Calculated properties

PET-OMat-S (machine-learned potential) run on intermetallic WMg₆ (space group Fm3̄m, cubic) finished: volume of the unit cell = 610.6 Å³, number of atoms in the cell = 28, volume per atom = 21.81 Å³
r2SCAN+rVV10 run on bismuth aluminum chloride BiAlCl₆ (space group R3̄, rhombohedral) finished: volume of the unit cell (hexagonal axes) = 574.3 Å³, number of formula units Z = 3, volume per atom = 23.93 Å³
SevenNet-l3i5 (machine-learned potential) run on ruthenium(III) oxide (Ru₂O₃) (space group C2/c, monoclinic) finished: volume of the unit cell (20 atoms) = 211.0 Å³
rev-vdW-DF2 run on PbSi₄C₃Ge₂ (space group R3m, rhombohedral) finished: volume of the unit cell (hexagonal axes) = 457.7 Å³, number of atoms in the cell = 30, volume per atom = 15.26 Å³
PBE+D3(BJ) run on TaSnS₃Se (space group Pm, monoclinic) finished: volume of the unit cell (6 atoms) = 133.9 Å³
r2SCAN run on Pb₂Ge₃C (space group Cm, monoclinic) finished: volume of the unit cell (12 atoms) = 288.1 Å³
LDA run on cadmium tin sulfide Cd₄SnS₅ (space group R3̄m, rhombohedral) finished: volume of the unit cell (hexagonal axes, 30 atoms) = 604.8 Å³, volume per atom = 20.16 Å³
r2SCAN+D3(BJ)-ATM run on Al₂PAs (space group Pmn2₁, orthorhombic) finished: volume of the unit cell = 171.6 Å³, number of formula units Z = 2, volume per atom = 21.46 Å³
PBE+D3(BJ) run on NbSSe (space group P3̄m1, trigonal) finished: volume of the unit cell (6 atoms) = 119.7 Å³, volume per atom = 19.95 Å³
PBEsol run on Cd2TeSe (space group Pmc21) finished: volume of the unit cell = 249.8 Å³, number of atoms in the cell = 8
HSE06+D3(BJ) run on C₂Cl₄S₂ (space group P2₁/c, monoclinic) finished: volume of the unit cell (Z = 2) = 353.5 Å³
r2SCAN run on intermetallic CaMg₃Nb₅ (space group P4/nmm, tetragonal) finished: volume of the unit cell = 1546 Å³, number of formula units Z = 8
HSE06 run on magnesium mercury telluride Mg₂HgTe₃ (space group Cc, monoclinic) finished: volume of the unit cell = 822.7 Å³, number of formula units Z = 4
HSE06 run on ordered Sr₀.₅Ca₁.₅Si (space group Pmc2₁, orthorhombic) finished: volume of the unit cell = 349.6 Å³, number of atoms in the cell = 12
SevenNet-0 (machine-learned potential) run on ruthenium diboride (RuB₂) (space group Pmmn, orthorhombic) finished: volume of the unit cell = 54.24 Å³, number of atoms in the cell = 6
PET-OMat-S (machine-learned potential) run on intermetallic Zr₃PtGa₅ (space group P6̄2m, hexagonal) finished: volume of the unit cell = 160.7 Å³, number of atoms in the cell = 9
r2SCAN run on intermetallic Mg₃Pt₂Hg (space group P4/mmm, tetragonal) finished: volume of the unit cell = 102.7 Å³, number of formula units Z = 1, volume per atom = 17.12 Å³
r2SCAN run on intermetallic Mn₂FeIn (space group F4̄3m, cubic) (remark: not the ground state; doubtful) finished: volume of the unit cell (Z = 4) = 250.4 Å³
r2SCAN run on scandium zirconium nitride ScZr₄N₄ (space group C2/m, monoclinic) finished: volume of the unit cell = 239.6 Å³, number of formula units Z = 2, volume per atom = 13.31 Å³
r2SCAN run on Sr₂OPo (space group P4/nmm, tetragonal) finished: volume of the unit cell = 225.9 Å³, number of formula units Z = 2
WC run on cubic perovskite barium titanate finished: volume of the unit cell = 63.09 Å³, number of formula units Z = 1
PBEsol run on Na2Li2Ta3NbO12 (space group R3) finished: volume of the unit cell (hexagonal axes, 60 atoms) = 679.1 Å³
PBE run on nickel antimonide Ni₃Sb (space group Pm3̄m, cubic) finished: volume of the unit cell = 51.97 Å³, number of formula units Z = 1, volume per atom = 12.99 Å³
r2SCAN run on CrSn₃Ge₁₂Te₁₆ (space group R3m, rhombohedral) finished: volume of the unit cell (hexagonal axes) = 2761 Å³, number of formula units Z = 3